Calculated properties

Al$_2$Ga$_3$P$_3$As$_2$ (R3m, #160) was studied in r2SCAN, where its volume of the conventional unit cell (hexagonal axes) equals 638.8 Å³ and its number of formula units Z equals 3.
Within PET-MAD-S 1.6 (machine-learned potential), Sb4GaVS10 (Cm) is found to have a volume of the conventional unit cell (Z = 2) of 796.1 Å³ and a volume per atom of 24.88 Å³.
W$_2$V$_4$RuTiO$_{20}$ (Pm, #6) was studied in r²SCAN+rVV10, where its volume of the conventional unit cell (Z = 1) equals 419.7 Å³.
Within PET-OMat-S (machine-learned potential), InBa$_5$ (P4/mmm, #123) is found to have a volume of the conventional unit cell of 336.6 Å³ and a number of atoms in the cell of 6.
WTi$_2$CoN$_5$ (C2/m, #12) was studied in r2SCAN, where its volume of the conventional unit cell equals 743.0 Å³, its number of formula units Z equals 8 and its volume per atom equals 10.32 Å³.
L12 Ni$_3$Cr (Pm-3m, #221) was studied in MACE-MPA-0 (machine-learned potential), where its volume of the conventional unit cell (4 atoms) equals 45.21 Å³.
Within r2SCAN, bct C (I4/mmm, #139) is found to have a volume of the conventional unit cell (8 atoms) of 47.53 Å³.
Within HISS, AlMgSc (Imma, #74) is found to have a volume of the conventional unit cell (Z = 4) of 244.1 Å³ and a volume per atom of 20.34 Å³.
In$_2$Pt$_3$ (P6$_3$/mmc, #194) was studied in r²SCAN+rVV10, where its volume of the conventional unit cell equals 371.6 Å³ and its number of atoms in the cell equals 20.
Ti$_2$BaSrO$_6$ (Fm-3m, #225) was studied in PBE, where its volume of the conventional unit cell equals 504.2 Å³ and its number of atoms in the cell equals 40.
Within PBEsol, antifluorite Rb$_2$Se (Fm-3m, #225) is found to have a volume of the conventional unit cell (12 atoms) of 503.9 Å³.
Within TM, Cs$_4$Sr$_4$AsPBi$_2$ (I4mm, #107) is found to have a volume of the conventional unit cell of 1054 Å³ and a number of formula units Z of 2.
Ga$_4$CaO$_7$ (C2/c, #15) was studied in PET-MAD-S 1.6 (machine-learned potential), where its volume of the conventional unit cell equals 650.2 Å³, its number of atoms in the cell equals 48 and its volume per atom equals 13.55 Å³.
Within PBE, Cr$_2$CeB$_6$ (Immm, #71) is found to have a volume of the conventional unit cell (18 atoms) of 166.9 Å³ and a volume per atom of 9.270 Å³.
Within r²SCAN+rVV10, Co$_6$Mo$_7$ (R-3m, #166) is found to have a volume of the conventional unit cell (hexagonal axes) of 499.4 Å³, a number of formula units Z of 3 and a volume per atom of 12.80 Å³.
Within r2SCAN, cubic cobalt aluminum fluoride (CoAlF6) (Fm-3m) is found to have a volume of the conventional unit cell of 407.4 Å³ and a number of atoms in the cell of 32.
Ge$_2$Sb$_2$S$_5$ (P-3m1, #164) was studied in rev-vdW-DF2, where its volume of the conventional unit cell (9 atoms) equals 202.0 Å³.
Pb2Sn2S3Se (Cm) was studied in r2SCAN, where its volume of the conventional unit cell equals 420.5 Å³ and its number of atoms in the cell equals 16.
MoW$_2$Si$_6$ (C2/m, #12) was studied in SevenNet-l3i5 (machine-learned potential), where its volume of the conventional unit cell (18 atoms) equals 245.9 Å³ and its volume per atom equals 13.66 Å³.
BaFeSi3O9 (Cc) was studied in r²SCAN+U, where its volume of the conventional unit cell equals 739.2 Å³ and its number of atoms in the cell equals 56.
Within r2SCAN, Ti5Mo3Fe11 (P-6m2) is found to have a volume of the conventional unit cell (Z = 1) of 255.9 Å³.
Within r2SCAN, MoNb$_6$Ta$_3$ (P2$_1$/m, #11) is found to have a volume of the conventional unit cell (20 atoms) of 355.0 Å³.
delafossite GaCuO$_2$ was studied in r²SCAN+rVV10, where its volume of the conventional unit cell (hexagonal axes, Z = 3) equals 129.5 Å³.
Within r2SCAN, Be$_4$RuNb (F-43m, #216) is found to have a volume of the conventional unit cell of 247.4 Å³ and a number of atoms in the cell of 24.
Within r2SCAN, GeSi$_7$ (Pmm2, #25) is found to have a volume of the conventional unit cell of 163.5 Å³, a number of formula units Z of 1 and a volume per atom of 20.44 Å³.
Within MACE-MPA-0+D3(BJ) (machine-learned potential), InIrHfMg (F-43m, #216) is found to have a volume of the conventional unit cell (16 atoms) of 277.9 Å³.
C$_9$H$_9$BrO (P2$_1$/c, #14) was studied in r²SCAN+rVV10, where its volume of the conventional unit cell (80 atoms) equals 790.4 Å³.
DyCsS$_2$ (P6$_3$/mmc, #194) was studied in optB86b-vdW, where its volume of the conventional unit cell equals 226.5 Å³ and its number of formula units Z equals 2.
NiGeTe (P2$_1$3, #198) was studied in r2SCAN, where its volume of the conventional unit cell equals 222.7 Å³ and its number of atoms in the cell equals 12.
GaIn$_2$P$_3$ (I-4m2, #119) was studied in LDA, where its volume of the conventional unit cell (Z = 2) equals 276.1 Å³ and its volume per atom equals 23.01 Å³.
GaIn$_2$AlPAs$_3$ (Pm, #6) was studied in PBE, where its volume of the conventional unit cell equals 418.1 Å³ and its number of formula units Z equals 2.
Within SevenNet-0 (machine-learned potential), GeBi$_2$SeTe$_3$ (Imm2, #44) is found to have a volume of the conventional unit cell of 474.5 Å³ and a number of atoms in the cell of 14.